First-principles data

r2SCAN+rVV10 run on orthorhombic BaPdS2 (110) grown on tetragonal CuGaSe2 (101) finished: work of separation = 0.57 J m-2, minimum interfacial distance = 2.20 Å, interface dipole barrier = -1.30 eV
r2SCAN+rVV10 run on cubic ZrN (100) grown on monoclinic Pd7Se2 (10-1) finished: work of separation = 2.50 J m-2, minimum interfacial distance = 2.01 Å, work function of ZrN minus that of Pd7Se2 = -2.72 eV
r2SCAN+rVV10 run on Cu (111) in contact with Ta2Si (101) finished: work of separation = 3.66 J m-2, work of adhesion (capped at twice the metal surface energy) = 3.66 J m-2, equilibrium wetting angle θeq = 13 degrees, interfacial distance = 1.76 Å
r2SCAN+rVV10 run on rhombohedral B6As (10-11) grown on half-Heusler DyNiSb (110) finished: work of separation = 2.46 J m-2, minimum interfacial distance = 2.08 Å, interface dipole barrier = 1.30 eV
r2SCAN+rVV10 run on cubic ZnGa2O4 (100) grown on orthorhombic perovskite BaTiO3 (100) finished: work of separation = 1.89 J m-2, minimum interfacial distance = 1.84 Å, interface dipole barrier = -0.05 eV
r2SCAN+rVV10 run on rhombohedral RbLaSe2 (10-11) grown on tetragonal CuInSe2 (110) finished: work of separation = 0.464 J m-2, minimum interfacial distance = 2.47 Å, interface dipole barrier = -1.40 eV
r2SCAN+rVV10 run on P63/mmc NiSb(10-10) on P42/nmc HfO2(001) (remark: this method failed a lab check: work of separation) finished: work of separation = 0.34 J m-2
r2SCAN+rVV10 run on tetragonal CaMoO4 (112) grown on cubic BeS (110) finished: work of separation = 0.67 J m-2, minimum interfacial distance = 1.57 Å, interface dipole barrier = -1.10 eV
r2SCAN+rVV10 run on I-4 Zr3Te(100) on P-4m2 Ga2AsP(100) [zincblende (110)] (remark: this method failed a lab check: work of separation) finished: work of separation = 2.25 J m-2
r2SCAN+rVV10 run on cubic TaC (100) grown on cubic ZrN (100) finished: work of separation = 3.86 J m-2, minimum interfacial distance = 2.23 Å, work function of TaC minus that of ZrN = 1.53 eV
r2SCAN+rVV10 run on cubic HfN (100) grown on hexagonal Ru (0001) finished: work of separation = 3.37 J m-2, minimum interfacial distance = 2.32 Å, work function of HfN minus that of Ru = -2.91 eV
r2SCAN+rVV10 run on Sb (0001) in contact with MoB2 (01−12) finished: work of separation = 1.50 J m-2, work of adhesion (capped at twice the metal surface energy) = 0.60 J m-2, equilibrium wetting angle θeq = 0 degrees, interfacial distance = 1.98 Å
r2SCAN+rVV10 run on D0a Cu3Al (100) grown on tetragonal HgCdTe2 (100) [zincblende (110)] (remark: this method failed a lab check: work of separation) finished: work of separation = 1.10 J m-2
r2SCAN+rVV10 run on Ir (111) in contact with MoB2 (01−12) finished: work of separation = 4.06 J m-2, work of adhesion (capped at twice the metal surface energy) = 4.06 J m-2, equilibrium wetting angle θeq = 67 degrees, interfacial distance = 1.88 Å
r2SCAN+rVV10 run on monoclinic Nb2O5 (111) grown on tetragonal Zr3GeO8 (001) finished: work of separation = 1.30 J m-2, minimum interfacial distance = 2.18 Å, interface dipole barrier = -0.00810 eV
r2SCAN+rVV10 run on monoclinic AlGa3N4 (010) [wurtzite (11-20)] grown on orthorhombic TaVO5 (100) finished: work of separation = 0.751 J m-2, minimum interfacial distance = 1.81 Å, interface dipole barrier = -0.764 eV
r2SCAN+rVV10 run on hexagonal Zn (0001) grown on hexagonal BN (0001), coincidence cell 2 (remark: this method failed a lab check: work of separation) finished: work of separation = 0.441 J m-2
r2SCAN+rVV10 run on orthorhombic BaSiN2 (010) grown on trigonal Si3N4 (10-10) finished: work of separation = 2.28 J m-2, minimum interfacial distance = 1.76 Å, interface dipole barrier = -2.92 eV
r2SCAN+rVV10 run on cubic LaZn (110) grown on cubic GaSb (110) (remark: this method failed a lab check: work of separation) finished: work of separation = 1.55 J m-2
r2SCAN+rVV10 run on anticotunnite Cs2S (101) grown on rhombohedral Bi2Se3 (0001) finished: work of separation = 0.249 J m-2, minimum interfacial distance = 3.38 Å, interface dipole barrier = -2.19 eV
r2SCAN+rVV10 run on fcc Ni (100) grown on CuAu-I-type MnPt (001) finished: work of separation = 4.02 J m-2, minimum interfacial distance = 2.36 Å, work function of Ni minus that of MnPt = 0.518 eV
r2SCAN+rVV10 run on orthorhombic Sb2S3 (100) grown on monoclinic HfSe3 (001) finished: work of separation = 0.26 J m-2, minimum interfacial distance = 3.60 Å, interface dipole barrier = 0.08 eV
r2SCAN+rVV10 run on Pm-3m TaIr3(100) on Fm-3m LaSe(100) finished: work of separation = 2.82 J m-2, minimum interfacial distance = 2.56 Å, work function of TaIr3 minus that of LaSe = 2.67 eV
r2SCAN+rVV10 run on F-43m TmNiSb(110) on Fd-3m La2Hf2O7(110) finished: work of separation = 0.95 J m-2, minimum interfacial distance = 1.98 Å, interface dipole barrier = 1.59 eV
r2SCAN+rVV10 run on tetragonal Nb5Se4 (110) grown on monoclinic HfO2 (10-1) (remark: this method failed a lab check: work of separation) finished: work of separation = 1.08 J m-2
r2SCAN+rVV10 run on cubic AlAs (110) grown on tetragonal CuInSe2 (110), coincidence cell 2 finished: work of separation = 0.638 J m-2, minimum interfacial distance = 2.33 Å, interface dipole barrier = -0.0634 eV
r2SCAN+rVV10 run on orthorhombic MgGeN2 (010) grown on hexagonal ZnO (11-20) finished: work of separation = 3.32 J m-2, minimum interfacial distance = 1.88 Å, interface dipole barrier = -0.370 eV
r2SCAN+rVV10 run on P6/mmm YB2(11-20) on I4/m Nb5Se4(110), fit 4 finished: work of separation = 1.97 J m-2, minimum interfacial distance = 2.18 Å, work function of YB2 minus that of Nb5Se4 = -0.708 eV
r2SCAN+rVV10 run on rhombohedral PdCoO2 (0001) grown on hexagonal LaGa2 (0001) finished: work of separation = 5.41 J m-2, minimum interfacial distance = 2.21 Å, work function of PdCoO2 minus that of LaGa2 = 4.44 eV
r2SCAN+rVV10 run on F-43m GaN(110) on Cmc21 BaZnF4(110) finished: work of separation = 1.31 J m-2, minimum interfacial distance = 1.95 Å, interface dipole barrier = -0.03 eV
r2SCAN+rVV10 run on P63/mmc BaAgP(0001) on C2221 Y3TaO7(110) finished: work of separation = 0.64 J m-2, minimum interfacial distance = 2.57 Å, interface dipole barrier = -0.51 eV
r2SCAN+rVV10 run on rutile-type IrO2 (100) grown on hexagonal AlN (11-20), coincidence cell 2 (remark: this method failed a lab check: work of separation) finished: work of separation = 2.45 J m-2